Calculated properties

When La7PmBi7O29(IO3) [P1] is calculated with r2SCAN, the volume of the unit cell (48 atoms) is 711.8 Å³. When MgIn3As3Te [C2/m] is calculated with r2SCAN+rVV10, the unit cell volume is 1876 Å³, the number of atoms in the cell is 64 and the volume per atom is 29.31 Å³. We ran PET-OMat-S (machine-learned potential) on Re3P [I-42m] and found that its volume of the conventional unit cell (32 atoms) is 454.9 Å³. We ran r2SCAN on HfTi3N2 [Amm2] and found that its unit cell volume is 156.6 Å³ and its number of formula units Z is 2. We ran r2SCAN+U+rVV10 on VTcBr2Cl4 [Cm] and found that its volume of the unit cell (16 atoms) is 405.6 Å³ and its volume per atom is 25.35 Å³. When TiVInC [P63mc] is calculated with PBEsol, the unit cell volume (8 atoms) is 110.3 Å³ and the volume per atom is 13.79 Å³. We ran r2SCAN+U+rVV10 on LiMo2O4 [Imma] and found that its unit cell volume (Z = 4) is 328.2 Å³. We ran BEEF-vdW on RaBe2AsP [Cmcm] and found that its cell volume (20 atoms) is 398.8 Å³. We ran TM on Rb2ZnGeS4 [I-42m] and found that its unit cell volume (16 atoms) is 388.6 Å³ and its volume per atom is 24.29 Å³. We ran vdW-DF2 on SrBaCaNSb [Pmmm] and found that its unit cell volume is 150.9 Å³, its number of formula units Z is 1 and its volume per atom is 30.18 Å³. When Fe3Co4 [Cm] is calculated with r2SCAN, the volume of the unit cell (14 atoms) is 158.5 Å³ and the volume per atom is 11.32 Å³. We ran r2SCAN+U on Sc7Cr8RhTe8O48 [P-1] and found that its cell volume is 799.9 Å³ and its number of atoms in the cell is 72. We ran LDA on KBC [P63/mmc] and found that its volume of the conventional unit cell (Z = 2) is 65.59 Å³. When Nb4ZnPbC2 [P-6m2] is calculated with PBE, the unit cell volume (8 atoms) is 125.0 Å³. We ran r2SCAN+SOC on B2 AuMg [Pm-3m] and found that its unit cell volume (Z = 1) is 34.69 Å³. When Cs2HfO3 [Cmcm] is calculated with r2SCAN+rVV10, the cell volume (24 atoms) is 504.7 Å³ and the volume per atom is 21.03 Å³.